{"formula": "Ag₂CoAl₃", "sg": "P4/mmm, #123", "xc": "DFT-r2SCAN", "lowest optical phonon at the zone centre (negative if imaginary) [cm⁻¹]": 68.56}
{"formula": "dhcp palladium", "case": "-1.6% axial strain in the [11-20] direction", "xc": "DFT-PBEsol", "lowest optical phonon at the zone centre (negative if imaginary) [cm⁻¹]": 52.94}
{"formula": "TlNbO3", "sg": "R3m", "xc": "r²SCAN+D3(BJ)", "lowest optical phonon at the zone centre (negative if imaginary) [cm⁻¹]": 109.0, "mean electronic relative permittivity": 6.171, "long-wavelength refractive index (mean over directions)": 2.484}
{"formula": "digallium pentatelluride", "sg": "Cmc2₁, #36", "xc": "r²SCAN+D3(BJ)", "lowest optical phonon at the zone centre (negative if imaginary) [cm⁻¹]": 17.12}
{"formula": "AgTeF₆", "sg": "Fm-3m, #225", "case": "(111) plane strained biaxially by +2.4%", "xc": "PET-MAD-S 1.6 (machine-learned potential)", "lowest optical phonon at the zone centre (negative if imaginary) [cm⁻¹]": 27.04}
{"formula": "Cs₂MgH₄", "sg": "I4/mmm, #139", "xc": "DFT-r2SCAN", "lowest optical phonon at the zone centre (negative if imaginary) [cm⁻¹]": 61.44, "mean electronic relative permittivity": 3.377, "long-wavelength refractive index (mean over directions)": 1.838, "birefringence (extraordinary less ordinary index)": -0.057}
{"formula": "MoGe₂C₃", "sg": "P3m1, #156", "xc": "DFT-PBEsol", "lowest optical phonon at the zone centre (negative if imaginary) [cm⁻¹]": 92.94}
{"formula": "HfWCu", "sg": "P4/nmm, #129", "xc": "HSE12", "lowest optical phonon at the zone centre (negative if imaginary) [cm⁻¹]": 76.87}